| formula | symmetry | method | formation energy per atom [eV atom⁻¹] |
|---|---|---|---|
| MnAs2O6 | P-31m | r2SCAN+U | -1.64 |
| C10H28ClN5O11S | C2 | r2SCAN+rVV10 | -0.58 |